crystal	symmetry	theory	γ_surf [J m-2]
Ti4Zr3ScTlO16 (001) surface	No. 1	r2SCAN	0.09